DFT results

Q: What does r²SCAN+U give for the (001) facet of CaFe₄O₆ [Cmcm, no. 63] (top layer half a layer of O, then Fe)?
A: The γ_surf is 1.17 J m-2.

Task: estimate the r2SCAN result for the (021) facet of YTi₂O₅ [Pmmn, no. 59] (top layer O (out of TiO), then O, Ti (out of TiO) and O).
Answer: γ_surf 1.10 J m-2

Q: What does PBEsol give for the (001) surface of Y2FeC2 [C2/m] (11.3 Å film)?
A: The γ_surf is 2.04 J m-2.

Task: estimate the r²SCAN+rVV10 result for the (20-1) facet of Hf₂TiSe₄ [C2/m, no. 12].
Answer: γ_surf 0.58 J m-2

Task: estimate the r2SCAN result for the (210) surface of MgHfIr2 [Fm-3m].
Answer: γ_surf 2.57 J m-2

Task: estimate the r2SCAN result for the (11-20) facet of Te₁₅SeO₄₈ [R-3, no. 148] (remark: may be polar).
Answer: γ_surf 1.25 J m-2

Q: What does r2SCAN give for the (001) facet of La₄SbO₄I [C2/m, no. 12]?
A: The γ_surf is 0.61 J m-2.

Q: What does r²SCAN+rVV10 give for the (0001) surface of ScFe6Ge4 [R-3m] (13.1 Å film) (remark: not the ground state; doubtful: it includes the strain energy of another functional's geometry)?
A: The γ_surf is 1.83 J m-2.